r2SCAN+rVV10 predicts that orthorhombic ZrGeTe4 (Cmc21, no. 36) has a CB effective mass m_n* within the layers of 0.37 m_0, an electron effective mass m_n* (density of states) of 0.67 m_0, an electron effective density of states (Nc) at room temperature of 1.4e+19 cm^-3, an energy distance from the lowest conduction band to the next of 0.00 eV, a m_h* of 0.49 m_0 and an effective hole mass in the layer plane of 0.45 m_0.